| crystal | space group | case | theory | maximum long-time d-shell magnetic moment in the paramagnetic phase [Bohr magnetons] | max. d-shell μ_inst [Bohr magnetons] |
|---|---|---|---|---|---|
| O4TiW (100) surface | P21212 | 9.3 Å thick | PBEsol+DMFT | 0.102 | 1.240 |